Pa-3 SrN2O6(100) on Pnma CaH2(100) was studied in r2SCAN+rVV10 with HSE06 band edges, where its Ev(SrN₂O₆) - Ev(CaH₂) equals -3.64 eV and its Ec(SrN₂O₆) - Ec(CaH₂) equals -1.99 eV. Within r2SCAN, Ba₉Nb₂(N₃)N₉ [P1̄, No. 2] is found to have an electron effective mass at 17° from the normal to the bc plane of 3.1 m_e, a me* (18° from [11̄1]) of 6.9 m_e and a conduction-band effective mass at 17° to the b direction of 9.7 m_e. EuIrGe₂ [R3̄m, No. 166] was studied in HSE12s (remark: doubtful: it relaxed to a cell whose proportions differ from the given one's by over 8%), where its lowest zone-center optical phonon frequency (negative if imaginary) equals -56.45 1/cm. Within r2SCAN, CoNiGaAs [Pmn2₁, No. 31] (spin-unpolarized) is found to have a density ρ of 8.28 g/cc, a cohesive energy Ec of 4.01 eV per atom and a N(EF) of 0.387 per eV per atom. ordered GaSb₀.₅P₀.₅ [I4̄2d, No. 122] was studied in r2SCAN, where its root-mean-square displacement of Ga along one axis at 298 K equals 0.093 Å, its root-mean-square displacement of Sb along one axis at 298 K equals 0.087 Å and its root-mean-square displacement of P along one axis at 298 K equals 0.085 Å. Within derived from HSE06, and from the study of self-trapping (r2SCAN, with the carrier's self-interaction removed), with any spin-orbit correction, HfO2 [Pca21] is found to have a calculated separation of the self-trapped hole level from the CBM (any SOC correction included in the gap) of 4.42 eV. Within r2SCAN with spin–orbit coupling, C₁₄H₈ClCrHgNO₃ [P2₁, No. 4] is found to have a valence-band spin splitting Δv of 6 meV, a valence-band spin-splitting constant of 0.10 eV Å and a spin splitting ΔCB of 1 meV. Ca₂Mg₃In [R3̄m, No. 166] was studied in r2SCAN, where its intensity reflection coefficient at 450 nm equals 56 %, its intensity reflection coefficient at 550 nm equals 73 %, its intensity reflection coefficient at 633 nm equals 76 % and its intensity reflection coefficient at 650 nm equals 75 %. Ba2Ag3Ga4Al [P-4m2] was studied in r2SCAN, where its Al quadrupolar coupling magnitude equals 3.59 MHz and its frequency of the uppermost Al NQR line equals 1.08 MHz. Within r2SCAN+rVV10 shifted to the HSE06 gap, RbCdPuS₃ [P2₁/m, No. 11] is found to have a long-wavelength refractive index of 2.15, an ion-clamped dielectric constant of 4.62, a refractive index n (λ = 589 nm) of 2.30, a birefringence in the long-wavelength limit of 0.210, a Δn at 589 nm of 0.335 and a direct absorption edge (α = 1 μm⁻¹) of 2.28 eV. Within r2SCAN+SOC, Ti₂TaMo₃ [P3m1, No. 156] is found to have a density of states within about 0.2 eV of the Fermi energy of 0.920 states/eV per atom. K₂Li₁₄Pb₃O₁₄ [Immm, No. 71] was studied in r2SCAN, where its root-mean-square displacement of K along one axis at 0 K equals 0.073 Å, its root-mean-square displacement of Li along one axis at 0 K equals 0.080 Å, its root-mean-square displacement of Pb along one axis at 0 K equals 0.028 Å and its root-mean-square displacement of O along one axis at 0 K equals 0.059 Å. ScAlN2 [I41/amd] (at 4 GPa) was studied in PBEsol (remark: without LO-TO splitting), where its maximum zone-center phonon frequency (no LO-TO splitting) equals 645 1/cm. Within r2SCAN, K₃SbTe₄ [I4̄3m, No. 217] is found to have a lattice parameter a of 8.568 Å, a density ρ of 3.958 g/cc and an average distance from each atom to its closest neighbor of 3.034 Å. Within r2SCAN, Cs₂Hg₂Br₂I₃Cl [Pm, No. 6] (remark: doubtful: the cell and its end members may not have kept one structure) is found to have an enthalpy of mixing ΔH_mix from the P21/m end members CsHgBrI₂ and CsHgBrCl₂ of 5.833 meV atom⁻¹. Within HSE06, SrAgNiF₆ [P2₁/c, No. 14] is found to have a highest Ni on-site moment magnitude within atom-centered spheres of 1.70 Bohr magnetons and a highest Ag on-site moment magnitude within atom-centered spheres of 0.61 Bohr magnetons. KAlSi3O8 [P-1] was studied in r2SCAN, where its formation energy per atom equals -3.05 eV per atom. When it is measured, the formation enthalpy is -3971.4 kJ/mol (maximum microcline, 298.15 K). Within PBEsol, WMn₂Al [Fm3̄m, No. 225] is found to have a density of states within about 0.2 eV of the Fermi energy of 0.797 states/eV per atom, a mean Fermi speed of 2.418 10⁵ m/s, a DOS spin polarization near EF of -61.37 % and a largest on-site spin moment of 0.570 Bohr magnetons. Within r2SCAN, the (101̄1) face of Ti₆Al₂N [P3̄m1, No. 164] (top layer 2 Ti, then 2 Ti) is found to have a work function φ of 3.61 eV. Within r2SCAN, Mg₅Pd₆Pt [Immm, No. 71] is found to have a ρλ along the worst axis of 20.3 ×10⁻¹⁶ Ω m². Within r2SCAN with HSE06 band edges, O-site N in BaZnP₂O₇ [P1̄, No. 2] (2i, frac. coords. 0.27 0.63 0.09, growth conditions minimizing the defect's E_form) is found to have a ΔHf (EF = E_VBM + Eg/2) of 1.33 eV. The (110) surface of Ba2AuSb [Fm-3m] (5.7 Å film) was studied in HSE06, where its calculated smallest valence-to-conduction band gap at the same k-point equals 1.141 eV. BaNi₂Ga₅ [Immm, No. 71] was studied in PBEsol, where its calculated band gap equals 0.00 eV. Within phonons alone in r2SCAN, at 300 K, CaCoRhSi2 [I-4m2] (spin-orbit: if heavy) is found to have a phonon-limited electrical resistivity at 300 K (r2SCAN, including any spin-orbit correction) of 11.44 μΩ·cm and an electron λ_mfp (300 K, r2SCAN, any SOC correction applied) of 14.9 nm.